Calculations on In2AsSb (P-4m2) with PET-MAD-S 1.6 (machine-learned potential) yield a cell volume of 126.3 Å³ and a number of atoms in the cell of 4. Calculations on PdF3 (No. 167) with GGA-PBEsol yield a conventional cell volume (hexagonal axes, 24 atoms) of 314.9 Å³ and a volume per atom of 13.12 Å³.